Within r2SCAN, an amorphous SiO₂/HfO₂ stack with an oxide layer whose cations are 75% boron and 25% thorium (remark: a learned potential made the glass) is found to have a shift in threshold voltage of -0.295 V, a thickness increment Δt of 2.44 Å and a formation energy per cation from the crystalline oxide of 0.178 eV. an amorphous SiO₂/HfO₂ stack with an oxide layer whose cations are 75% germanium and 25% strontium was studied in r2SCAN (remark: a learned potential made the glass), where its shift in threshold voltage equals -0.500 V, its thickness increment Δt equals 2.64 Å and its formation energy per cation from the crystalline oxide equals -0.176 eV.